Calculations on hexagonal Ti₂PtNiAl₂(112̄0) surface (P6̄m2) (thickness t = 8.7 Å) with HISS yield a density of states within about 0.2 eV of the Fermi level of 0.556 states/eV per atom.

With LDA (VWN), we obtain for Pd2CuGa (P4/mmm) a density of states within about 0.2 eV of the Fermi level of 0.181 states/eV per atom and a mean Fermi velocity of 5.975 10⁵ m/s.

With HSE06, we obtain for tetragonal TaMoSi₂P₂ (P4mm) a density of states within about 0.2 eV of the Fermi level of 0.222 states/eV per atom.

Calculations on tetragonal HfCu₂ (I4/mmm) with HISS+SOC yield a density of states within about 0.2 eV of the Fermi level of 0.227 states/eV per atom and a mean Fermi velocity of 3.637 10⁵ m/s.

With WC, we obtain for Ti2InN (P63/mmc) a density of states within about 0.2 eV of the Fermi level of 0.560 states/eV per atom.

Calculations on trigonal ScTiN (P3m1) with r2SCAN yield a density of states within about 0.2 eV of the Fermi level of 0.739 states/eV per atom, a mean Fermi velocity of 2.464 10⁵ m/s, a Drude plasma energy (mean over directions) of 3.127 eV, a Drude plasma energy (in the basal plane) of 3.439 eV, a Drude plasma energy (along c) of 2.385 eV and a resistivity times mean free path, ρλ (mean over directions) of 15.42 10⁻¹⁶ Ω m².

With HISS+SOC, we obtain for HfTaMo2 (P4/mmm) a density of states within about 0.2 eV of the Fermi level of 0.934 states/eV per atom and a mean Fermi velocity of 4.995 10⁵ m/s.

With PBEsol, we obtain for orthorhombic Ti₅In₆(001) surface (Immm) (thickness t = 6.6 Å) a density of states within about 0.2 eV of the Fermi level of 1.385 states/eV per atom.